Computed values

Formula  Space group  Case  Method  Result
Ca4SiN4  P2_1/c  at 600 K  r2SCAN  median free path (heat carriers) 12 nm; median speed (heat carriers) 4.1 km/s; median lifetime (heat carriers) 2.4 ps
sodium osmium hydride Na4OsH6  R-3c  at 300 K  r2SCAN  median free path (heat carriers) 22 nm; median speed (heat carriers) 2.4 km/s
sodium dysprosium selenide NaDySe2  R-3m  at 600 K  r²SCAN+rVV10  median free path (heat carriers) 9.0 nm; median speed (heat carriers) 1.8 km/s; median lifetime (heat carriers) 5.3 ps
SnMnTeO6  P-31c  at 300 K  r²SCAN+U  median free path (heat carriers) 44 nm; median speed (heat carriers) 3.0 km/s; median lifetime (heat carriers) 13 ps
cesium terbium cadmium telluride CsTbCdTe3  Cmcm  at 300 K  r²SCAN+rVV10  median free path (heat carriers) 16 nm; median speed (heat carriers) 1.3 km/s; median lifetime (heat carriers) 12 ps
InTe2Se  P2_1/m  at 300 K  r²SCAN+rVV10  median free path (heat carriers) 6.3 nm; median speed (heat carriers) 1.5 km/s; median lifetime (heat carriers) 3.7 ps
BaB5O7F3  Cmc21  at 300 K  r2SCAN  median free path (heat carriers) 2.0 nm; median speed (heat carriers) 2.0 km/s; median lifetime (heat carriers) 1.0 ps
PtGeTe  P213  at 300 K  r2SCAN  median free path (heat carriers) 100 nm; median speed (heat carriers) 2.4 km/s; median lifetime (heat carriers) 42 ps
V2O2CN2  P-3m1  at 600 K  r2SCAN  median free path (heat carriers) 5.7 nm; median speed (heat carriers) 3.8 km/s; median lifetime (heat carriers) 1.3 ps
trirutile Fe2TeO6  -  at 300 K  r²SCAN+U  median free path (heat carriers) 63 nm; median speed (heat carriers) 3.9 km/s; median lifetime (heat carriers) 15 ps
Li4As2O7  P-1  at 600 K  r2SCAN  median free path (heat carriers) 21 nm; median speed (heat carriers) 2.9 km/s; median lifetime (heat carriers) 6.2 ps
lanthanum cobalt manganese oxide La2CoMnO6  R-3  at 300 K  r²SCAN+U  median free path (heat carriers) 2.9 nm; median speed (heat carriers) 2.4 km/s; median lifetime (heat carriers) 1.6 ps
scandium gallium molybdenum oxide ScGa2MoO6  C2/c  at 600 K  r²SCAN+U  median free path (heat carriers) 60 nm; median speed (heat carriers) 3.4 km/s; median lifetime (heat carriers) 15 ps
nickel tin oxide NiSnO3  R3c  at 600 K  r²SCAN+U  median free path (heat carriers) 49 nm; median speed (heat carriers) 3.4 km/s; median lifetime (heat carriers) 11 ps
ordered InAs0.25P0.75  P-43m  at 600 K  r²SCAN+rVV10  median free path (heat carriers) 280 nm; median speed (heat carriers) 2.5 km/s; median lifetime (heat carriers) 140 ps
SrLi2GeS4  I-42m  at 600 K  r2SCAN  median free path (heat carriers) 9.4 nm; median speed (heat carriers) 2.6 km/s; median lifetime (heat carriers) 3.6 ps
Mg6ZrS8  Fm-3m  at 300 K  r2SCAN  median free path (heat carriers) 20 nm; median speed (heat carriers) 3.3 km/s; median lifetime (heat carriers) 5.2 ps
Ag2In2GeO6  C2/m  at 300 K  r2SCAN  median free path (heat carriers) 49 nm; median speed (heat carriers) 3.1 km/s; median lifetime (heat carriers) 17 ps
zinc ruthenium oxide ZnRuO4  P2/c  at 300 K  r2SCAN  median free path (heat carriers) 18 nm; median speed (heat carriers) 2.9 km/s; median lifetime (heat carriers) 5.0 ps
Gd2MoO6  C2/c  at 600 K  r2SCAN  median free path (heat carriers) 9.6 nm; median speed (heat carriers) 2.5 km/s; median lifetime (heat carriers) 3.6 ps
WSb2O6  P2_1  at 600 K  r2SCAN  median free path (heat carriers) 5.0 nm; median speed (heat carriers) 2.0 km/s; median lifetime (heat carriers) 2.9 ps
zinc beryllium telluride Zn3BeTe4  P-43m  at 300 K  r²SCAN+rVV10  median free path (heat carriers) 280 nm; median speed (heat carriers) 2.1 km/s; median lifetime (heat carriers) 140 ps
copper mercury indium sulfide Cu2HgIn2S5  Cm  at 300 K  r2SCAN  median free path (heat carriers) 14 nm; median speed (heat carriers) 1.7 km/s; median lifetime (heat carriers) 9.4 ps
n = 2 Ruddlesden–Popper Ti2Sr3O7  -  at 300 K  r2SCAN  median free path (heat carriers) 3.2 nm; median speed (heat carriers) 3.8 km/s; median lifetime (heat carriers) 1.0 ps
silver iron vanadium oxide Ag3FeV2O8  C2/c  at 300 K  r²SCAN+U  median free path (heat carriers) 1.7 nm; median speed (heat carriers) 1.3 km/s; median lifetime (heat carriers) 1.8 ps
NiSO4  P2_1/m  at 300 K  r²SCAN+U+rVV10  median free path (heat carriers) 21 nm; median speed (heat carriers) 2.8 km/s; median lifetime (heat carriers) 6.7 ps
SnAg2SrSeS3  P1  at 300 K  r²SCAN+rVV10  median free path (heat carriers) 8.4 nm; median speed (heat carriers) 1.5 km/s; median lifetime (heat carriers) 5.2 ps
FeSeO4F  P-1  at 600 K  r²SCAN+U  median free path (heat carriers) 7.1 nm; median speed (heat carriers) 2.7 km/s; median lifetime (heat carriers) 2.6 ps
CuSb3P6O24  R3  at 300 K  r2SCAN  median free path (heat carriers) 10 nm; median speed (heat carriers) 2.8 km/s; median lifetime (heat carriers) 3.9 ps
KIn(TeO3)2  Pnma  at 300 K  r2SCAN  median free path (heat carriers) 17 nm; median speed (heat carriers) 2.1 km/s; median lifetime (heat carriers) 8.3 ps
ErVO4  I41/a  at 300 K  r2SCAN  median free path (heat carriers) 35 nm; median speed (heat carriers) 3.0 km/s; median lifetime (heat carriers) 9.8 ps
DySI  Pmmn  at 600 K  r²SCAN+rVV10  median free path (heat carriers) 4.2 nm; median speed (heat carriers) 1.6 km/s; median lifetime (heat carriers) 3.1 ps